First-principles data

Calculations on BeNbTe in Cmcm with anisotropic Eliashberg theory in r²SCAN yield a Tc within anisotropic Migdal-Eliashberg theory at the r2SCAN level of 6.7 K. With anisotropic Eliashberg theory in r²SCAN, we obtain for La3Au8Al3 in Immm, orthorhombic a Tc within anisotropic Migdal-Eliashberg theory at the r2SCAN level of 0.9 K.